With RPBE, we obtain for La2Al2Sn (010) in Cmcm an energy of nitrogen adsorption with the revised Perdew–Burke–Ernzerhof (RPBE) functional of -0.25 eV.
Calculations on the (01-15) surface of La2Ni2S in R-3m with RPBE (remark: relaxed again to a volume 8% larger than its try's) yield an energy of nitrogen adsorption with the revised Perdew–Burke–Ernzerhof (RPBE) functional of -0.94 eV.